| Compound | Space group | Functional | Mn 3d electron count per atom (filled states) | E<sub>F</sub>-referenced center of mass of the occupied Mn 3d partial DOS [eV] | O 2p electron count per atom (filled states) | E<sub>F</sub>-referenced center of mass of the occupied O 2p partial DOS [eV] |
|---|---|---|---|---|---|---|
| La<sub>4</sub>CuMn<sub>3</sub>O<sub>12</sub> | P-1, #2 | r²SCAN+U | 4.9 | -4.57 | 4.9 | -3.79 |